First-principles data

| formula | space group | theory | result |
|---|---|---|---|
| La2Rh6Sb | C2/m, #12 | r2SCAN meta-GGA | cell volume V (Z = 2) 340.9 Å³ |
| Na2Se | P6_3/mmc, #194 | r2SCAN meta-GGA | cell volume V (6 atoms) 135.8 Å³ |
| Co2Ir2C | P4/mmm, #123 | DFT (PBE) | cell volume V (5 atoms) 59.60 Å³ |
| TiV2Sn | Ama2 | DFT (PBEsol) | cell volume V 248.9 Å³; number of atoms in the cell 16 |
| YHfN | P-6m2, #187 | r2SCAN meta-GGA | cell volume V 105.4 Å³; number of atoms in the cell 6; volume per atom 17.56 Å³ |
| K3NaC4N4 | Fmm2 | r2SCAN meta-GGA | cell volume V 998.8 Å³; number of formula units Z 4 |
| Ti3Ag2Ga | P4/mmm, #123 | DFT (PBEsol) | cell volume V 95.39 Å³; number of atoms in the cell 6 |
| tetragonal PbTiO3 | P4mm, #99 | vdW-DF-cx | cell volume V (5 atoms) 62.03 Å³; volume per atom 12.41 Å³ |
| Ca2Cu | Pnma, #62 | r2SCAN meta-GGA | cell volume V (12 atoms) 338.4 Å³ |
| Zn2Sb2O7 | C2/m, #12 | DFT (PBEsol) | cell volume V (Z = 2) 315.6 Å³; volume per atom 14.35 Å³ |
| Fe2Sc4Si3Ge | Cm, #8 | r2SCAN meta-GGA | cell volume V 322.6 Å³; number of formula units Z 2; volume per atom 16.13 Å³ |
| Li3LaBi2 | P-3m1, #164 | r2SCAN meta-GGA | cell volume V (6 atoms) 147.5 Å³ |
| AgIrS2 | P-3m1, #164 | rev-vdW-DF2 | cell volume V (4 atoms) 70.40 Å³ |
| Mg2STe | P3m1 | PET-OMAD-S (machine-learned potential) | cell volume V (4 atoms) 110.0 Å³ |
| Ba4Mg4Cu3Ag | I4mm, #107 | HSE12s | cell volume V (24 atoms) 772.7 Å³; volume per atom 32.20 Å³ |
| Co5Ni3 | P6_3/mmc, #194 | r2SCAN meta-GGA | cell volume V (16 atoms) 170.4 Å³ |